Computed values

La2MnZnC (P4/mmm) / r²SCAN / bandwidth of hyperbolic dispersion 0.00 eV / mean imaginary part of the interband dielectric function from 800 to 2500 nm 33
Ni5AlSi2 (Pbam) / r²SCAN / bandwidth of hyperbolic dispersion 0.00 eV / mean imaginary part of the interband dielectric function from 800 to 2500 nm 35
Sr2Ag4AuZn3 (P-4m2) / r²SCAN / bandwidth of hyperbolic dispersion 0.00 eV / mean imaginary part of the interband dielectric function from 800 to 2500 nm 33
Zr2Se2S (Immm) / r²SCAN / bandwidth of hyperbolic dispersion 0.49 eV / mean imaginary part of the interband dielectric function from 800 to 2500 nm 4.8
BaZn3 (Pmmn) / r²SCAN / bandwidth of hyperbolic dispersion 0.00 eV / mean imaginary part of the interband dielectric function from 800 to 2500 nm 32
CuAg8 (Immm) / r²SCAN / bandwidth of hyperbolic dispersion 0.00 eV / mean imaginary part of the interband dielectric function from 800 to 2500 nm 1.0
Sc3ZrRu2 (P4/mmm) / r²SCAN / bandwidth of hyperbolic dispersion 0.00 eV / mean imaginary part of the interband dielectric function from 800 to 2500 nm 32
ordered In0.25Ga0.625Al0.125 (P-1) / r²SCAN / bandwidth of hyperbolic dispersion 0.00 eV / mean imaginary part of the interband dielectric function from 800 to 2500 nm 63
CuAl (P21/m) / r²SCAN / bandwidth of hyperbolic dispersion 0.00 eV / mean imaginary part of the interband dielectric function from 800 to 2500 nm 39
Au3Ge4 (C2/m) / r²SCAN / bandwidth of hyperbolic dispersion 0.00 eV / mean imaginary part of the interband dielectric function from 800 to 2500 nm 53